Computed values

NpPuN3 (space group C2/m)
functional: r2SCAN
states at Fermi level with spin-orbit coupling: 0.36 per eV per atom

Ge1 La4 Te3 (space group I4/mmm)
functional: r²SCAN+rVV10
states at Fermi level with spin-orbit coupling: 0.44 per eV per atom

silver bismuth selenide Ag3BiSe4 (space group C2/m)
functional: r2SCAN
states at Fermi level with spin-orbit coupling: 0.36 per eV per atom

Cu2SnTe3 (space group Imm2)
functional: r²SCAN+rVV10
states at Fermi level with spin-orbit coupling: 0.07 per eV per atom

Cu5Au2Zn (space group I4/mmm)
functional: r2SCAN
states at Fermi level with spin-orbit coupling: 0.29 per eV per atom

Cs3In2Bi3 (space group Cmcm)
functional: r²SCAN+rVV10
states at Fermi level with spin-orbit coupling: 0.03 per eV per atom

Zr-Ir-Pd compound Zr2IrPd (space group P21/m)
functional: r2SCAN
states at Fermi level with spin-orbit coupling: 0.71 per eV per atom

Ta4Fe3Ru (space group P4/mmm)
functional: r2SCAN
states at Fermi level with spin-orbit coupling: 0.54 per eV per atom
cohesive energy with spin-orbit coupling: 6.41 eV/atom

Sc-Au-Ga compound Sc5Au2Ga2 (space group Cmce)
functional: r2SCAN
states at Fermi level with spin-orbit coupling: 0.58 per eV per atom

uranium nitride U2N3 (space group Ia-3)
functional: r2SCAN
states at Fermi level with spin-orbit coupling: 0.74 per eV per atom

Ir1 O1 P1 Y1 (space group P4/nmm)
functional: r2SCAN
states at Fermi level with spin-orbit coupling: 0.23 per eV per atom
cohesive energy with spin-orbit coupling: 6.32 eV/atom

Ca-Ir-Ga compound Ca8IrGa2 (space group C2/m)
functional: r2SCAN
states at Fermi level with spin-orbit coupling: 0.73 per eV per atom

yttrium plutonium telluride YPuTe2 (space group R-3m)
functional: r²SCAN+rVV10
states at Fermi level with spin-orbit coupling: 0.88 per eV per atom

Mn-Au-Al compound MnAu3Al2 (space group Cmmm)
functional: r2SCAN
states at Fermi level with spin-orbit coupling: 0.29 per eV per atom

tin tantalum sulfide SnTaS3 (space group Pnma)
functional: r²SCAN+rVV10
states at Fermi level with spin-orbit coupling: 0.38 per eV per atom

Ta-V-Ni compound Ta2V3Ni (space group R-3m)
functional: r2SCAN
states at Fermi level with spin-orbit coupling: 1.06 per eV per atom
cohesive energy with spin-orbit coupling: 5.74 eV/atom